Al1 Be2 Cu1 O4 (R-3m, No. 166); r2SCAN+U; volume of the conventional unit cell (hexagonal axes, 24 atoms) 199.2 Å³
Li2AgAl2 (R-3m); r²SCAN; volume of the conventional unit cell (hexagonal axes, 15 atoms) 227.8 Å³; volume per atom 15.19 Å³